{"compound": "RhNiAsO₆", "space_group": "#163", "method": "r2SCAN+U", "occupation n_3d per Ni atom": 8.1, "normalized first moment of the occupied Ni 3d projected density of states about E_F [eV]": -3.35, "occupation n_4d per Rh atom": 6.8, "normalized first moment of the occupied Rh 4d projected density of states about E_F [eV]": -3.92, "occupation n_4s per As atom": 0.7, "normalized first moment of the occupied As 4s projected density of states about E_F [eV]": -9.94}
{"compound": "Pt₄NiV", "space_group": "#12", "method": "DFT-r2SCAN", "occupation n_3d per V atom": 3.8, "normalized first moment of the occupied V 3d projected density of states about E_F [eV]": -2.33, "occupation n_3d per Ni atom": 8.7, "normalized first moment of the occupied Ni 3d projected density of states about E_F [eV]": -2.00, "occupation n_5d per Pt atom": 8.9, "normalized first moment of the occupied Pt 5d projected density of states about E_F [eV]": -3.72}
{"compound": "IrCoMg₂P₂", "space_group": "#72", "method": "DFT-r2SCAN", "occupation n_3d per Co atom": 8.0, "normalized first moment of the occupied Co 3d projected density of states about E_F [eV]": -2.30, "occupation n_5d per Ir atom": 8.1, "normalized first moment of the occupied Ir 5d projected density of states about E_F [eV]": -3.74, "occupation n_3p per P atom": 4.2, "normalized first moment of the occupied P 3p projected density of states about E_F [eV]": -4.93}
{"compound": "CoSrN₃", "space_group": "#63", "method": "DFT-r2SCAN", "occupation n_3d per Co atom": 7.4, "normalized first moment of the occupied Co 3d projected density of states about E_F [eV]": -2.91, "occupation n_2p per N atom": 3.7, "normalized first moment of the occupied N 2p projected density of states about E_F [eV]": -5.66}
{"compound": "Ba2Mg12Zn7", "space_group": "P-6", "method": "DFT-r2SCAN", "occupation n_5p per Ba atom": 6.0, "normalized first moment of the occupied Ba 5p projected density of states about E_F [eV]": -13.69, "occupation n_3d per Zn atom": 10, "normalized first moment of the occupied Zn 3d projected density of states about E_F [eV]": -7.39}
{"compound": "Rh₂CoRb₃Se₆", "space_group": "#12", "method": "DFT-r2SCAN", "occupation n_4p per Rb atom": 6.0, "centroid of the occupied Rb 4p PDOS (E_VBM = 0) [eV]": -11.88, "occupation n_3d per Co atom": 7.7, "centroid of the occupied Co 3d PDOS (E_VBM = 0) [eV]": -1.25, "occupation n_4d per Rh atom": 8.0, "centroid of the occupied Rh 4d PDOS (E_VBM = 0) [eV]": -2.13}
{"compound": "Sn₅GaAu₄", "space_group": "#71", "method": "DFT-r2SCAN", "occupation n_5d per Au atom": 9.6, "normalized first moment of the occupied Au 5d projected density of states about E_F [eV]": -5.21, "occupation n_4s per Ga atom": 1.6, "normalized first moment of the occupied Ga 4s projected density of states about E_F [eV]": -5.73, "occupation n_4p per Ga atom": 1.8, "normalized first moment of the occupied Ga 4p projected density of states about E_F [eV]": -3.75}
{"compound": "AlFe₈Hf₃", "space_group": "#160", "method": "DFT-r2SCAN", "occupation n_5d per Hf atom": 3.2, "normalized first moment of the occupied Hf 5d projected density of states about E_F [eV]": -2.37, "occupation n_3d per Fe atom": 6.8, "normalized first moment of the occupied Fe 3d projected density of states about E_F [eV]": -2.35, "occupation n_3p per Al atom": 2.5, "normalized first moment of the occupied Al 3p projected density of states about E_F [eV]": -3.38}